Simulation summary

- rock-salt ScS (space group Fm-3m): r²SCAN unit-cell volume 141.6 Å³, number of formula units Z 4
- Sc2IrGa (space group P4/mmm): r²SCAN unit-cell volume (Z = 1) 69.84 Å³
- iron arsenide (Fe₃As) (space group P6₃/mmc): HSE unit-cell volume 104.8 Å³, number of atoms in the cell 8, volume per atom 13.10 Å³
- manganese iron fluoride (Mn₃FeF₈) (space group P2/m): GGA-PBEsol unit-cell volume (Z = 1) 150.8 Å³